First-principles data

2H-MoSeS (P63mc), F on Se's site | HSE06 | (1+/0) CTL above the VBM: 0.44 eV | donor ionization energy (1+/0): 0.92 eV
N6Zn (P2_1/c), C-on-N substitution (CN), Wyckoff position 4e at (0.41, 0.57, 0.82) | r2SCAN+rVV10 with HSE06 band edges | acceptor ionization energy (0/1-): 1.51 eV | (0/1-) CTL below the CBM: 3.39 eV
WS2 (P-6m2), S on W's site, site 2h at 1/3 2/3 0.32 | DD-RSH-CAM (remark: further charges may be stable) | acceptor ionization energy (0/1-): 1.10 eV | (0/1-) CTL below the CBM: 0.63 eV
ordered Mg0.25Cd0.75O (Pmmm), N-on-O substitution (NO), 1g (0, 0.5, 0.5) | HSE06 | (1+/0) CTL above the VBM: 0.26 eV | donor ionization energy (1+/0): 1.03 eV | acceptor ionization energy (0/1-): 0.78 eV | (0/1-) CTL below the CBM: 0.51 eV
barium magnesium telluride (BaMgTe2) (Pnma), I-on-Te substitution (ITe), direct coordinates 0.13 0.25 0.75, Wyckoff symbol 4c | HSE06 | (1+/0) CTL above the VBM: 1.93 eV | donor ionization energy (1+/0): 0.02 eV
copper niobium sulfide (CuNbS3) (Pnma), F-on-S substitution (FS), direct coordinates 0.42 0.25 0.67, Wyckoff symbol 4c | HSE06 (remark: further charges may be stable) | (1+/0) CTL above the VBM: 0.60 eV | donor ionization energy (1+/0): 0.41 eV
Mg6TiO8 (Fm-3m), interstitial Ti | r2SCAN with HSE06 band edges | (4+/3+) CTL above the VBM: 3.72 eV | (4+/3+) CTL below the CBM: 1.75 eV | (3+/2+) CTL above the VBM: 4.03 eV | (3+/2+) CTL below the CBM: 1.44 eV
bixbyite In2O3 (Ia-3), C on O's site | r2SCAN (remark: the host may rearrange around C_O(+4)) | (4+/2+) CTL above the VBM: 1.45 eV
1T-ZrS2 (P-3m1), Ta on Zr's site | HSE06 (remark: further charges may be stable) | (1+/0) CTL above the VBM: 1.31 eV | donor ionization energy (1+/0): 0.36 eV
LaO12Sb5 (R-3m), missing O atom (VO), 18h site at (0.13, 0.87, 0.72) | HSE06 (remark: further charges may be stable) | (2+/0) CTL above the VBM: 1.94 eV | (2+/0) CTL below the CBM: 2.76 eV | acceptor ionization energy (0/1-): 3.97 eV | (0/1-) CTL below the CBM: 0.73 eV | (1-/2-) CTL above the VBM: 4.60 eV | (1-/2-) CTL below the CBM: 0.10 eV
triclinic CaGe2O5, interstitial Ge (Ge(i)) | r2SCAN with HSE06 band edges (remark: further charges may be stable) | (4+/2+) CTL above the VBM: 2.38 eV | (4+/2+) CTL below the CBM: 2.24 eV | (2+/0) CTL above the VBM: 3.56 eV | (2+/0) CTL below the CBM: 1.06 eV
Si2ON2 (Cmc21), H on N's site | r2SCAN with HSE06 band edges (remark: further charges may be stable) | (2+/0) CTL above the VBM: 1.99 eV | (2+/0) CTL below the CBM: 4.62 eV | (0/2-) CTL above the VBM: 5.00 eV | (0/2-) CTL below the CBM: 1.60 eV
delafossite CuLaO2, Zr-on-La substitution (ZrLa) | HSE06 | (1+/1-) CTL above the VBM: 3.31 eV | (1+/1-) CTL below the CBM: 0.56 eV
wurtzite GaN, S-on-N substitution adjacent to F in an interstitial position (S(N)–F(i)) | HSE06 (remark: the host may rearrange around S_N–F_i(+2)) | (2+/0) CTL above the VBM: 0.47 eV | (2+/0) CTL below the CBM: 2.73 eV
AsIn3P2 (Cc), Ge-on-P substitution (GeP), 4a (0.38, 0.25, 0.63) | r2SCAN+rVV10 with HSE06 band edges | acceptor ionization energy (0/1-): 0.03 eV | (0/1-) CTL below the CBM: 1.04 eV
calcium zinc nitride (Ca2ZnN2) (I4/mmm), H in an interstitial position (H(i)) | HSE06 | (1+/1-) CTL above the VBM: 1.21 eV | (1+/1-) CTL below the CBM: 0.44 eV